Calculated properties

We ran r2SCAN meta-GGA on BaRh2B2N (space group I4/mmm, No. 139) and found that its shortest B–N distance is 1.43 Å, its shortest Rh–B distance is 2.27 Å and its shortest Ba–N distance is 2.80 Å.